According to r²SCAN+U, Ra4LuMn3O12 (space group R-3m) has an energy above the ground-state hull of 1 meV atom⁻¹, a density of states at the Fermi energy of 0.50 per eV per atom, an unenhanced Sommerfeld coefficient γ of 23.6 mJ/(mol K²), a mass density of 8.37 g/cm3 and a ΔHf (incl. SOC) of -2.651 eV atom⁻¹.

According to r2SCAN, BaScPd2 (space group P4/mmm) has an energy above the ground-state hull of 80 meV atom⁻¹, a crystal binding energy relative to isolated atoms of 4.23 eV atom⁻¹, a density of states at the Fermi energy of 0.46 per eV per atom, an unenhanced Sommerfeld coefficient γ of 4.32 mJ/(mol K²) and a mass density of 7.25 g/cm3.

At the r2SCAN level, TiRhAu (space group Cmcm) shows an energy above the ground-state hull of 42 meV atom⁻¹, a crystal binding energy relative to isolated atoms of 5.12 eV atom⁻¹, a density of states at the Fermi energy of 0.58 per eV per atom, an unenhanced Sommerfeld coefficient γ of 4.14 mJ/(mol K²), a mass density of 12.24 g/cm3 and a ΔHf (incl. SOC) of -0.625 eV atom⁻¹.

According to r2SCAN, BRh2RuZr (space group P4/mmm) has an energy above the ground-state hull of 60 meV atom⁻¹, a crystal binding energy relative to isolated atoms of 6.50 eV atom⁻¹, a density of states at the Fermi energy of 0.63 per eV per atom, an unenhanced Sommerfeld coefficient γ of 7.40 mJ/(mol K²) and a mass density of 9.81 g/cm3.

At the r2SCAN level, Au5Ba8F (space group I-4) shows an energy above the ground-state hull of 95 meV atom⁻¹, a crystal binding energy relative to isolated atoms of 3.39 eV atom⁻¹, a density of states at the Fermi energy of 0.67 per eV per atom, an unenhanced Sommerfeld coefficient γ of 22.3 mJ/(mol K²), a mass density of 5.93 g/cm3 and a ΔHf (incl. SOC) of -0.935 eV atom⁻¹.

According to r²SCAN+rVV10, SrAuSbSe3 (space group P21/m) has an energy above the ground-state hull of 64 meV atom⁻¹, a crystal binding energy relative to isolated atoms of 3.65 eV atom⁻¹, a density of states at the Fermi energy of 0.07 per eV per atom, an unenhanced Sommerfeld coefficient γ of 1.02 mJ/(mol K²), a mass density of 7.01 g/cm3 and a ΔHf (incl. SOC) of -0.870 eV atom⁻¹.

At the r²SCAN+rVV10 level, La4CN (space group P2/m) shows an energy above the ground-state hull of 3 meV atom⁻¹, a crystal binding energy relative to isolated atoms of 5.55 eV atom⁻¹, a density of states at the Fermi energy of 0.63 per eV per atom, an unenhanced Sommerfeld coefficient γ of 8.94 mJ/(mol K²) and a mass density of 6.08 g/cm3.

At the r2SCAN level, CrRu4Ti3 (space group P4/mmm) shows an energy above the ground-state hull of 51 meV atom⁻¹, a crystal binding energy relative to isolated atoms of 5.92 eV atom⁻¹, a density of states at the Fermi energy of 0.33 per eV per atom, an unenhanced Sommerfeld coefficient γ of 6.16 mJ/(mol K²) and a mass density of 8.78 g/cm3.